Task: estimate the r2SCAN result for monoclinic Mg₃H₅F (space group P2/m).
Answer: H 1s orbital occupancy per atom 1.7, band center ε_1s − E_VBM of occupied H states -1.70 eV, F 2p orbital occupancy per atom 5.9 and band center ε_2p − E_VBM of occupied F states -4.90 eV

Q: What does r2SCAN shifted to the HSE06 gap give for monoclinic CaAl₂SiO₆ (space group C2)?
A: The refractive index n (λ → ∞) is 1.69, the ε∞ is 2.85, the n at 589 nm is 1.70, the birefringence in the long-wavelength limit is 0.026, the 589 nm birefringence is 0.027 and the νd is 73.
Experimentally, CaAl2SiO6 (clinopyroxene, C2/c) has a refractive index of 1.71 (at 589 nm, least principal value).

Task: estimate the r2SCAN+rVV10 result for tetragonal Mg₄InPSe₄ (space group I4/mmm).
Answer: D_calc 3.86 g/cm³, energy relative to competing phases 208 meV/atom, cohesive energy 3.47 eV atom⁻¹ and total density of states (TDOS) at EF 0.09 per eV per atom

Q: What does r2SCAN give for triclinic Y₄Hf₃O₁₂ (space group P1̄)?
A: The hole mass along an axis tilted 24° from [11̄0] is 5.7 mₑ, the hole mass along an axis tilted 12° from [011] is 8.3 mₑ and the hole mass along an axis tilted 9° from [110] is 12 mₑ.